First-principles data

DFT (r2SCAN) run on Fe3Pd intermetallic [#123] finished: cell volume V = 51.24 Å³, number of atoms in the cell = 4
r2SCAN+D3(BJ) run on Pt3TeS3Se2 [#156] finished: unit-cell volume = 180.5 Å³, number of formula units Z = 1